DFT results

Rh2O3(II)-type diindium trioxide, substitutional chlorine on the oxygen site (Cl$_\text{O}$), 8d site (0.15, 0.39, 0.4) by r2SCAN with HSE06 band edges (remark: further charges may be stable) → (0/1+) defect level above the top of the valence band 2.46 eV, (0/1+) defect level below the bottom of the conduction band 0.01 eV
monoclinic lithium tin selenide (Li$_{2}$SnSe$_{3}$) (Cc, #9), substitutional fluorine on the selenium site (F$_\text{Se}$), site at 0.29 0.42 0.9, multiplicity 4, Wyckoff letter a by HSE06 → (0/1+) defect level above the top of the valence band 1.09 eV, (0/1+) defect level below the bottom of the conduction band 1.12 eV, (1-/0) defect level above the top of the valence band 1.17 eV, (1-/0) defect level below the bottom of the conduction band 1.04 eV
cubic lithium magnesium silicide (Li$_{2}$MgSi) (P$\bar{4}$3m, #215), vacancy on the silicon sublattice (V$_\text{Si}$) by r2SCAN with HSE06 band edges (remark: further charges may be stable) → (1+/2+) defect level above the top of the valence band 0.42 eV, (1+/2+) defect level below the bottom of the conduction band 0.07 eV, (0/1+) defect level above the top of the valence band 0.48 eV, (0/1+) defect level below the bottom of the conduction band 0.02 eV
hexagonal cesium cadmium tribromide (P6$_{3}$/mmc, #194), bromine self-interstitial (Br$_\text{i}$) by r2SCAN+rVV10 with HSE06 band edges → (0/1+) defect level above the top of the valence band 1.29 eV, (0/1+) defect level below the bottom of the conduction band 2.83 eV, (1-/0) defect level above the top of the valence band 1.83 eV, (1-/0) defect level below the bottom of the conduction band 2.29 eV
tetragonal strontium molybdate(VI), vacancy on the oxygen sublattice (V$_\text{O}$) by r2SCAN with HSE06 band edges (remark: further charges may be stable) → (1+/2+) defect level above the top of the valence band 2.34 eV, (1+/2+) defect level below the bottom of the conduction band 2.90 eV, (0/1+) defect level above the top of the valence band 3.56 eV, (0/1+) defect level below the bottom of the conduction band 1.68 eV
PdGeS3 (C2/m), N on S's site, site 4i at 0.13 0 0.97 by HSE06 → (1-/0) defect level above the top of the valence band 0.94 eV, (1-/0) defect level below the bottom of the conduction band 1.28 eV
monoclinic La$_{4}$N$_{2}$Se$_{3}$ (C2/c, #15), substitutional fluorine on the selenium site (F$_\text{Se}$), Wyck. 4e, frac. coords [0, 0.4, 0.25] by r2SCAN+rVV10 with HSE06 band edges (remark: further charges may be stable) → (0/1+) defect level above the top of the valence band 2.35 eV, (0/1+) defect level below the bottom of the conduction band 0.04 eV
wurtzite gallium mononitride, vacancy on the nitrogen sublattice (V$_\text{N}$) by r²SCAN → (1+/3+) defect level above the top of the valence band -0.14 eV, (0/1+) defect level above the top of the valence band 2.42 eV
BaMgAsF (P4/nmm), K on Ba's site by DD-RSH-CAM → (1-/0) defect level above the top of the valence band 0.09 eV, (1-/0) defect level below the bottom of the conduction band 2.55 eV
monoclinic Mg$_{2}$Sn$_{2}$As$_{3}$P (C2, #5), vacancy on the arsenic sublattice (V$_\text{As}$), site at 0 0.26 0, multiplicity 2, Wyckoff letter a by r2SCAN+rVV10 with HSE06 band edges → (0/1+) defect level above the top of the valence band 0.52 eV, (0/1+) defect level below the bottom of the conduction band 0.96 eV, (1-/0) defect level above the top of the valence band 0.78 eV, (1-/0) defect level below the bottom of the conduction band 0.71 eV
monoclinic SrSiN$_{2}$ (P2$_{1}$/c, #14), nitrogen self-interstitial (N$_\text{i}$) by HSE06 → (3-/1-) defect level above the top of the valence band 3.44 eV, (3-/1-) defect level below the bottom of the conduction band 0.64 eV
orthorhombic zirconium(IV) pyrophosphate (Pnnm, #58), lithium in an interstitial position (Li$_\text{i}$) by r2SCAN with HSE06 band edges (remark: further charges may be stable; The perfect crystal gains by a distortion that a defect or a carrier set off in another calculation, so it is probably unstable at 0 K, and these numbers are for the undistorted form) → (0/1+) defect level above the top of the valence band 4.63 eV, (0/1+) defect level below the bottom of the conduction band 1.44 eV
chalcopyrite silver aluminium diselenide, substitutional fluorine on the selenium site (F$_\text{Se}$) by r2SCAN with HSE06 band edges → (1-/1+) defect level above the top of the valence band 1.67 eV, (1-/1+) defect level below the bottom of the conduction band 0.63 eV
trigonal cadmium zinc selenide (CdZnSe$_{2}$) (P3m1, #156), substitutional nitrogen on the selenium site (N$_\text{Se}$), Wyckoff site 1b, x = 1/3, y = 2/3, z = 0.85 by HSE06 (remark: further charges may be stable) → (1-/0) defect level above the top of the valence band 0.19 eV, (1-/0) defect level below the bottom of the conduction band 1.56 eV
orthorhombic Cu$_{2}$CdSiTe$_{2}$Se$_{2}$ (Fmm2, #42), substitutional fluorine on the selenium site (F$_\text{Se}$) by DD-RSH-CAM → (0/1+) defect level above the top of the valence band 1.44 eV, (0/1+) defect level below the bottom of the conduction band 0.01 eV
monoclinic hafnium(IV) oxide, substitutional tin on the hafnium site adjacent to substitutional niobium on the hafnium site (Sn$_\text{Hf}$–Nb$_\text{Hf}$) by HSE06 → (0/1+) defect level above the top of the valence band 3.78 eV, (0/1+) defect level below the bottom of the conduction band 1.91 eV, (2-/0) defect level above the top of the valence band 4.49 eV, (2-/0) defect level below the bottom of the conduction band 1.20 eV, (3-/2-) defect level above the top of the valence band 4.96 eV, (3-/2-) defect level below the bottom of the conduction band 0.72 eV
Ba2NH (R-3m), Y on Ba's site by HSE06 (remark: further charges may be stable) → (0/1+) defect level above the top of the valence band 1.98 eV, (0/1+) defect level below the bottom of the conduction band 0.00 eV
monoclinic magnesium zinc sulfide (Mg$_{2}$ZnS$_{3}$) (Cc, #9), antisite sulfur on the zinc sublattice (S$_\text{Zn}$) by r2SCAN with HSE06 band edges → (2-/1-) defect level above the top of the valence band 2.51 eV, (2-/1-) defect level below the bottom of the conduction band 1.59 eV
monoclinic scandium sesquiselenide (C2/m, #12), substitutional arsenic on the selenium site (As$_\text{Se}$), Wyckoff position 8j (0.25, 0.34, 0.76) by DD-RSH-CAM → (1-/0) defect level above the top of the valence band 0.59 eV, (1-/0) defect level below the bottom of the conduction band 1.05 eV
tetragonal magnesium cadmium zinc telluride (MgCdZn$_{2}$Te$_{4}$) (I$\bar{4}$2m, #121), substitutional cobalt on the magnesium site (Co$_\text{Mg}$) by r2SCAN+rVV10 with HSE06 band edges (remark: further charges may be stable) → (1-/0) defect level above the top of the valence band 1.62 eV, (1-/0) defect level below the bottom of the conduction band 0.62 eV
monoclinic yttrium cyanamide (C2/m, #12), substitutional zirconium on the yttrium site (Zr$_\text{Y}$) by HSE06 (remark: further charges may be stable) → (0/1+) defect level above the top of the valence band 2.90 eV, (0/1+) defect level below the bottom of the conduction band 0.66 eV
AgCd2GaS4 (I-42m), Ni on Ga's site by HSE06 → (1-/0) defect level above the top of the valence band 0.68 eV, (1-/0) defect level below the bottom of the conduction band 1.42 eV
K4ZnAs2 (R-3m), As on Zn's site by r2SCAN+rVV10 with HSE06 band edges → (0/1+) defect level above the top of the valence band 0.38 eV, (0/1+) defect level below the bottom of the conduction band 1.05 eV
4H-carborundum (P6$_{3}$mc, #186), substitutional oxygen on the carbon site adjacent to substitutional magnesium on the silicon site (O$_\text{C}$–Mg$_\text{Si}$) by r²SCAN → (0/1+) defect level above the top of the valence band 0.05 eV, (1-/0) defect level above the top of the valence band 2.56 eV
Sc4In2O9 (P-3c1), In vacancy by r2SCAN with HSE06 band edges → (1+/2+) defect level above the top of the valence band 1.09 eV, (1+/2+) defect level below the bottom of the conduction band 4.34 eV, (0/1+) defect level above the top of the valence band 1.22 eV, (0/1+) defect level below the bottom of the conduction band 4.20 eV, (3-/2-) defect level above the top of the valence band 1.83 eV, (3-/2-) defect level below the bottom of the conduction band 3.60 eV
tetragonal lanthanum copper oxysulfide (P4/nmm, #129), antisite oxygen on the sulfur sublattice (O$_\text{S}$) by HSE06 → (2-/0) defect level above the top of the valence band 1.90 eV, (2-/0) defect level below the bottom of the conduction band 0.99 eV
tetragonal Zn$_{2}$TeSe (P$\bar{4}$m2, #115), substitutional nitrogen on the selenium site (N$_\text{Se}$) by r2SCAN+rVV10 with HSE06 band edges → (1-/0) defect level above the top of the valence band 0.07 eV, (1-/0) defect level below the bottom of the conduction band 1.91 eV
tetragonal barium lanthanum zinc sulfide (BaLa$_{2}$ZnS$_{5}$) (I4/mcm, #140), vacancy on the lanthanum sublattice (V$_\text{La}$) by r2SCAN with HSE06 band edges (remark: further charges may be stable) → (3-/1+) defect level above the top of the valence band 0.82 eV, (3-/1+) defect level below the bottom of the conduction band 1.52 eV
CdZn2Te3 (Cc), Te on Zn's site, site 4a at 0.0 0.42 0.0 by r2SCAN+rVV10 with HSE06 band edges → (2-/1-) defect level above the top of the valence band 1.57 eV, (2-/1-) defect level below the bottom of the conduction band 0.44 eV
beta-trisilicon tetranitride, vacancy on the nitrogen sublattice adjacent to substitutional oxygen on the nitrogen site (V$_\text{N}$–O$_\text{N}$) by r²SCAN → (0/2+) defect level above the top of the valence band 1.37 eV, (1-/0) defect level above the top of the valence band 3.40 eV
monoclinic Bi$_{6}$ZnO$_{7}$(PO$_{4}$)$_{2}$ (C2, #5), hydrogen in an interstitial position (H$_\text{i}$) by r2SCAN with HSE06 band edges → (1-/1+) defect level above the top of the valence band 3.25 eV, (1-/1+) defect level below the bottom of the conduction band 0.81 eV
Y2Mo4O15 (P21/c), Mo on Y's site by HSE06 → (2+/3+) defect level above the top of the valence band 1.49 eV, (2+/3+) defect level below the bottom of the conduction band 3.31 eV, (1+/2+) defect level above the top of the valence band 2.16 eV, (1+/2+) defect level below the bottom of the conduction band 2.64 eV, (0/1+) defect level above the top of the valence band 3.46 eV, (0/1+) defect level below the bottom of the conduction band 1.34 eV